DFT results

ordered Sn₀.₅Ge₀.₅Se₂ (P4̄2c, #112) | r2SCAN+rVV10 shifted to the HSE06 gap | long-wavelength index of refraction 2.71 | high-frequency dielectric constant 7.33 | optical constant n at 589 nm 3.01 | birefringence Δn at long wavelengths 0.087 | birefringence (λ = 589 nm) 0.131 | optical absorption edge at 1 μm⁻¹ (direct transitions only) 1.59 eV
Mn₃Zr₃S₈ (R3̄m, #166) | r2SCAN | Mn 3d projected DOS at the Fermi level (states/eV per Mn atom) 0.13 | Zr 4d projected DOS at the Fermi level (states/eV per Zr atom) 0.96 | S 3p projected DOS at the Fermi level (states/eV per S atom) 0.059